DFT results

r²SCAN+rVV10 gives CuHg₂GaS₄ (space group I4̄, No. 82) a unit cell volume (16 atoms) of 346.7 Å³.
r²SCAN+rVV10 predicts that SmBiMoO5 (space group P4/m) has a unit cell volume (32 atoms) of 450.9 Å³.
DFT-PBEsol gives NdNi₃C (space group Pm3̄m, No. 221) a unit cell volume (5 atoms) of 62.33 Å³ and a volume per atom of 12.47 Å³.
DFT-HSE06 gives SrMo₂O₄ (space group I4₁/amd, No. 141) a unit cell volume of 367.7 Å³ and a number of atoms in the cell of 28.
DFT (LDA) predicts that CsBaInP2 (space group P-4m2) has a unit cell volume of 194.2 Å³ and a number of atoms in the cell of 5.
MACE-MPA-0 (machine-learned potential) predicts that CrSi₂ (space group I4/mmm, No. 139) has a unit cell volume of 71.07 Å³, a number of atoms in the cell of 6 and a volume per atom of 11.85 Å³.
DFT-r2SCAN predicts that Mg5Ag2Ga2 (space group C2/m) has a unit cell volume (Z = 2) of 347.6 Å³.
r²SCAN+rVV10 gives CsW₂ReTe₃ (space group P2₁/m, No. 11) a unit cell volume of 403.9 Å³ and a number of formula units Z of 2.
DFT-PBEsol predicts that Pd5Co (space group P4/mmm) (remark: not the ground state) has a unit cell volume (Z = 1) of 83.72 Å³.
PBEsol+D3 gives ordered Al₀.₅In₀.₅SiS₃ (space group P312, No. 149) a unit cell volume of 199.7 Å³, a number of atoms in the cell of 10 and a volume per atom of 19.97 Å³.
PBE+D3(BJ) predicts that WMo₂SnSe₈ (space group P6̄m2, No. 187) has a unit cell volume of 250.7 Å³ and a number of formula units Z of 1.
DFT-PBE gives Fe₁₄CoPd (space group Pm3̄m, No. 221) a unit cell volume (Z = 1) of 190.6 Å³.